When the W-Ru-Al compound WRu₄Al₃ [I4/mmm] is calculated with PET-OMat-S (machine-learned potential), the unit cell volume is 223.1 Å³ and the number of atoms in the cell is 16.
We ran r2SCAN meta-GGA on the Sr-Ag-Tl compound Sr₂AgTl [P2₁/m] and found that its cell volume V is 273.3 Å³ and its number of formula units Z is 2.
We ran r2SCAN meta-GGA on SrZnSi [P63/mmc] and found that its conventional cell volume is 143.0 Å³ and its number of formula units Z is 2.
When weberite-type Gd₃NbO₇ [C222₁] is calculated with SevenNet-l3i5 (machine-learned potential), the volume of the unit cell (44 atoms) is 625.4 Å³.
We ran r²SCAN+U on aluminum chromium vanadium oxide (AlCrVO₄) [Imma] and found that its unit cell volume (Z = 4) is 278.6 Å³ and its volume per atom is 9.950 Å³.
When A15 Nb₃Si [Pm-3n] is calculated with GGA-PBEsol, the conventional cell volume (8 atoms) is 129.6 Å³ and the volume per atom is 16.20 Å³.
We ran PBE+D3(BJ) on indium aluminum gallium phosphide (In₂AlGaP₄) [Pm] and found that its volume of the unit cell is 182.3 Å³ and its number of atoms in the cell is 8.
We ran r2SCAN meta-GGA on the Mn-Pd-Bi compound Mn₂Pd₉Bi [P4/mmm] and found that its volume of the conventional unit cell (12 atoms) is 187.6 Å³.
We ran vdW-DF-cx on C15 GdRh₂ and found that its unit cell volume (24 atoms) is 417.6 Å³ and its volume per atom is 17.40 Å³.
We ran r2SCAN meta-GGA on ZnBeGe₂N₄ [I-4] and found that its cell volume is 163.7 Å³, its number of formula units Z is 2 and its volume per atom is 10.23 Å³.
We ran SevenNet-0 (machine-learned potential) on cubic NbN and found that its cell volume (Z = 4) is 88.27 Å³ and its volume per atom is 11.03 Å³.
We ran LAK on cesium rhodium telluride (CsRhTe₂) [R-3m] and found that its volume of the unit cell (hexagonal axes, 12 atoms) is 394.8 Å³ and its volume per atom is 32.90 Å³.
We ran PET-OMAD-S+D3(BJ) (machine-learned potential) on AlB₂N₃ [Imm2] and found that its conventional cell volume is 85.88 Å³, its number of atoms in the cell is 12 and its volume per atom is 7.157 Å³.
When lithium chromium sulfide (LiCrS₂) [C2/m] is calculated with GGA-PBEsol, the volume of the conventional unit cell is 120.2 Å³ and the number of atoms in the cell is 8.
When Pb3SnSe4 [R-3m] is calculated with GFN1-xTB (tight binding), the volume of the conventional unit cell (hexagonal axes, Z = 3) is 600.0 Å³.
We ran GGA-PBE on O3-NaRhO₂ and found that its unit-cell volume (hexagonal axes, Z = 3) is 134.6 Å³ and its volume per atom is 11.22 Å³.